Calculated properties

Compound; Space group; Functional; Remark; Result
NbTlBa2O6; I4/m, #87; LDA; -; cell volume (20 atoms) 289.8 Å³
InLuS3; Cmc2_1, #36; LDA; -; "cell volume 469.9 Å³; number of atoms in the cell 20"
CdSn2ZnO4; Imm2; rev-vdW-DF2; -; "cell volume 273.7 Å³; number of formula units Z 2; volume per atom 17.10 Å³"
PtNiCu2; I-4m2; PET-OMat-S (machine-learned potential); -; "cell volume 100.7 Å³; number of atoms in the cell 8"
Au3InBi2; Cmcm; r2SCAN+rVV10; -; cell volume (Z = 4) 580.8 Å³
ReAg3O4Te; P2_13, #198; r2SCAN; -; cell volume (36 atoms) 750.2 Å³
BiSrKF6; P-6, #174; HSE06; -; "cell volume 134.3 Å³; number of formula units Z 1"
RaNa2SiO4; P2_1/m, #11; r2SCAN; -; "cell volume (16 atoms) 242.2 Å³; volume per atom 15.14 Å³"
InSrCsBr6; P312, #149; PBEsol; -; "cell volume 375.8 Å³; number of atoms in the cell 9"
CoFe3N4; P-43m, #215; r2SCAN; -; cell volume (Z = 1) 74.56 Å³
CaB2SiO6; R-3, #148; r2SCAN; -; "cell volume (hexagonal axes) 283.7 Å³; number of atoms in the cell 30"
Ti4Cu2O; Fd-3m; r2SCAN; -; cell volume (Z = 16) 1477 Å³
Pd2V; Cmcm, #63; HSE06; doubtful; "cell volume 181.1 Å³; number of formula units Z 4"
ZnPt4; I4/m, #87; r2SCAN; -; "cell volume 149.6 Å³; number of atoms in the cell 10; volume per atom 14.96 Å³"
Y3Ni2Au; P4/mmm; PET-OMat-S (machine-learned potential); -; cell volume (Z = 1) 123.7 Å³
ordered LaI2.25Br0.75; P1, #1; r2SCAN+rVV10; -; "cell volume 596.3 Å³; number of atoms in the cell 16; volume per atom 37.27 Å³"